Simulation summary

With r2SCAN, we obtain for Cs3O4F (I4/mmm) a unit-cell volume of 387.4 Å³ and a number of formula units Z of 2.
With r2SCAN+rVV10, we obtain for Sr2ZnAs2 (#187) a unit cell volume (5 atoms) of 136.0 Å³.
Calculations on ilmenite lithium niobate with MACE-MPA-0 (machine-learned potential) yield a unit cell volume (hexagonal axes) of 352.5 Å³ and a number of atoms in the cell of 30.
With vdW-DF3-opt1, we obtain for LaRh2B2O (#139) a cell volume of 150.7 Å³ and a number of formula units Z of 2.
Calculations on Cs3AlGa2Bi3H3 (#146) with HISS+SOC yield a unit-cell volume (hexagonal axes) of 1076 Å³ and a number of formula units Z of 3.
Calculations on C13H7ClN2O2 (#2) with r2SCAN+rVV10 yield a volume of the unit cell (Z = 2) of 521.5 Å³.
Calculations on Ta2IrAu (#123) with r2SCAN yield a unit cell volume of 66.20 Å³ and a number of atoms in the cell of 4.
With r2SCAN+U, we obtain for NaCaCrF6 (#149) a unit cell volume (9 atoms) of 119.9 Å³.
Calculations on strontium hydroxide (#62) with r2SCAN+rVV10 yield a cell volume (20 atoms) of 227.8 Å³.
Calculations on HfZrCu (P4/mmm) with PBEsol yield a volume of the unit cell (Z = 2) of 110.3 Å³.
Calculations on YBi3O4Se2 (#38) with r2SCAN yield a cell volume V (Z = 2) of 366.6 Å³ and a volume per atom of 18.33 Å³.
With EAM (force field), we obtain for purple plague (AuAl2) a unit cell volume of 238.5 Å³ and a number of atoms in the cell of 12.
Calculations on iron tetraphosphide (#20) with BLYP yield a cell volume V of 308.2 Å³ and a number of formula units Z of 4.
Calculations on Ti4TaB6 (#38) with r2SCAN yield a unit cell volume (Z = 2) of 222.6 Å³.
Calculations on NbSeO4 (P-1) with r2SCAN+rVV10 yield a conventional cell volume of 708.5 Å³, a number of formula units Z of 8 and a volume per atom of 14.76 Å³.
Calculations on Mg2CoO4 (#91) with r2SCAN+U yield a conventional cell volume (Z = 4) of 280.6 Å³ and a volume per atom of 10.02 Å³.
With HSE06, we obtain for SrAg3Al2 (P6/mmm) a conventional cell volume (Z = 1) of 126.1 Å³.
Calculations on Zr2VCu3 (#166) with PET-OMat-S (machine-learned potential) yield a unit cell volume (hexagonal axes) of 281.3 Å³ and a number of atoms in the cell of 18.
With PBEsol, we obtain for CoNi3 (#139) a unit cell volume of 83.10 Å³, a number of atoms in the cell of 8 and a volume per atom of 10.39 Å³.
Calculations on CsCrFe4O7 (#36) with PBE+U yield a volume of the conventional unit cell (52 atoms) of 689.0 Å³.
Calculations on ScRuZn2 (Fm-3m) with r2SCAN+SOC yield a volume of the unit cell of 241.8 Å³, a number of atoms in the cell of 16 and a volume per atom of 15.11 Å³.
With r2SCAN, we obtain for CaSc2Se4 (I422) a cell volume (Z = 2) of 386.8 Å³.
Calculations on Pb3MoO6 (#12) with PET-OMAD-S (machine-learned potential) yield a unit cell volume (Z = 2) of 302.6 Å³ and a volume per atom of 15.13 Å³.
With PET-OMat-S (machine-learned potential), we obtain for Fe2CoCu (Cmcm) a volume of the unit cell (16 atoms) of 184.2 Å³.